{"formula": "amorphous germanium-antimony-tellurium-selenium (36 at.% Ge, 12 at.% Sb, 25 at.% Te and 27 at.% Se)", "xc": "HSE06", "remark": "a learned potential made the glass", "calculated gap without tail states [eV]": 1.465}